At the GGA-PBEsol level, SiCO4 (C2221) shows a conventional cell volume (24 atoms) of 244.7 Å³ and a volume per atom of 10.20 Å³.
According to r²SCAN, LaZnSn (P-6m2) has a conventional cell volume of 158.5 Å³ and a number of atoms in the cell of 6.
According to GGA-PBE, monoclinic PtCoNi2Si4 (Pm) has a conventional cell volume of 103.3 Å³, a number of formula units Z of 1 and a volume per atom of 12.91 Å³.
At the r2SCAN+rVV10 level, monoclinic PrZrCl7 (P21/c) shows a conventional cell volume of 1076 Å³ and a number of formula units Z of 4.